Calculated properties

formula; space group; case; functional; remark; result; measured
CuPt3Sr2; R-3m; -; r²SCAN; metallic, and in good metals electrons carry most of the heat; "bulk modulus divided by modulus of rigidity 2.37; longitudinal speed of sound 3.88 km s⁻¹; speed of sound (transverse waves) 2.01 km s⁻¹; average acoustic velocity 2.25 km s⁻¹; Θ_D 249 K; minimal lattice thermal conductivity (k_min) 0.61 W/(m K)"; -
AlGaBa3Ge2; Imm2; -; r²SCAN; -; "resistivity ρ_a at room temperature 52 μΩ-cm; b-axis resistivity at room temperature 110 μΩ-cm; ρ (I ∥ c) at room temperature 910 μΩ-cm"; -
AgMgGaSe3; Cc; temperature: 300; r²SCAN; -; "lattice thermal conductivity along the most conductive direction at room temperature (BTE, r2SCAN) 1.56 W/(m K); mean κ_lat at room temperature with no phonon–isotope scattering (r2SCAN phonon BTE) 1.37 W/(m K); four-phonon (4ph) share of scattering among the phonons responsible for heat transport at room temperature from the Peierls–Boltzmann equation in r2SCAN 22.9 %; Λ at κ_cum/κ_L = 0.5 (r2SCAN phonon BTE, 300 K) 77.2 nm; κ_L along a at room temperature (BTE, r2SCAN) 1.35 W/(m K); κ_L along b at room temperature (r2SCAN, phonon BTE) 1.17 W/(m K)"; -
Ag2PtCa3; Cmmm; -; r²SCAN; -; incompressibility 49 GPa; -
Cu3H2; R-3c; -; r²SCAN; -; calculated bandgap 0.00 eV; -
CaLa2TiO6; R-3; -; r²SCAN; -; "electric field gradient V_zz at O 1.89 ×10²¹ V/m²; EFG asymmetry parameter η at the O site 0.81; abs(C_Q) for O 1.17 MHz; highest ν_NQR(O) 0.319 MHz"; -
orthorhombic cobalt ditelluride; -; -; r²SCAN; -; "elastic tensor component C44 40.1 GPa; elastic tensor component C55 36.7 GPa; elastic tensor component C66 51.4 GPa"; -
Bi2AsSe; P2/c; -; r²SCAN+rVV10; -; D(E_F) 0.43 per eV per atom; -
ordered ZnS0.5Se0.5; I-42d; -; PBEsol; -; hole effective mass (harmonic mean over directions) 0.361 m0; -
YbLiTe2; R-3m; -; HSE06; -; Debye temperature from elastic constants 199.8 K; -
Hf5Si3N; P6_3/mcm; -; r²SCAN; -; "modulus of rigidity (G) 121 GPa; E 295 GPa; Poisson's ratio 0.22; density 11.3 g/cm^3; B 173 GPa; universal anisotropy factor A_U 0.04"; -
xenotime-type scandium orthoarsenate; -; Si_As center; r²SCAN with HSE06 band edges; further charges may be stable; "(0/1−) defect level above the top of the valence band 1.41 eV; (0/1−) defect level below the bottom of the conduction band 4.59 eV"; -
Sr3Ga2P4; C2/c; Fe on Ga's site; r²SCAN with HSE06 band edges; -; "E_ZPL (hole capture, initial charge -1) 0.93 eV; relaxation energy for hole capture in charge state -1 0.23 eV; mean phonon energy ħω for hole capture at q = -1 27 meV; lower bound on the Huang–Rhys factor S for hole capture in charge state -1 8.5; classical nonradiative hole-trapping barrier (defect charge -1 before capture) 0.54 eV; emission peak energy for radiative hole capture in charge state -1 0.70 eV"; -
Al8Ag2Ni3Rh3; P4/mmm; keeping the Rh3Ni3Cu2Al8 lattice; PET-OMat-S (machine-learned potential); -; "VRH shear modulus G 68.66 GPa; E_Hill 184.6 GPa; C11 322.5 GPa; C12 90.37 GPa; C13 179.2 GPa; C33 235.1 GPa"; -
SrRuZn3; Pm-3m; -; r²SCAN; -; "ħω_p 4.01 eV; √⟨v_F²⟩ 6.08 ×10⁵ m/s; ρ_0λ product 20.3 ×10⁻¹⁶ Ω m²"; -
C7H8Cl3N4ORe; P-1; -; HSE06; -; calculated bandgap 2.54 eV; -
ilmenite nickel titanium oxide; -; +4.5% strain along the [1-100] axis, no transverse cell relaxation; HSE06; not the ground state; "mean nearest-neighbor separation 1.910 Å; distance from nickel to the closest atom in its first coordination shell 2.065 Å; longest Ni–X distance (X = first-shell neighbor) 2.163 Å"; -
monoclinic iron(III) phosphate; P2_1/c; -; r²SCAN+U; -; "E_hull 11 meV per atom; density 3.01 g/cm^3"; density 3.049 g/cm³ (γ, crystal structure)
KNa3Ag2Sb2; Pm; -; r²SCAN+SOC; -; "VB spin splitting 0.00 meV; conduction-band spin splitting Δ_c 0.00 meV; CB spin-splitting coefficient α 0.06 eV Å"; -
chalcopyrite silver indium ditelluride; -; holes; HSE06+SOC; -; "maximum PF/τ at room temperature 5.2 ×10¹⁰ W/(m K² s); maximum PF/τ at 600 K 15 ×10¹⁰ W/(m K² s); maximum PF/τ at 900 K 28 ×10¹⁰ W/(m K² s)"; -
CuPt-ordered In2AsSb; R3m; at 6 GPa; LDA (VWN); -; D(E) averaged from about 0.2 eV below to about 0.2 eV above E_F 0.033 states/eV per atom; -
NaCuMnSe2; P3m1; -; r²SCAN; -; "m_e* (∥ ab) 0.21 m0; electron effective mass m_e* along the c direction 0.32 m0"; -
ScAuO2(01-15); R-3m; terminated by a half-occupied layer of Au, with O beneath, from the bulk band edges; HSE06; -; CBM depth below vacuum 2.17 eV; -
BiIn6Mg2; C2/m; -; r²SCAN; -; ΔE_f -0.03 eV per atom; -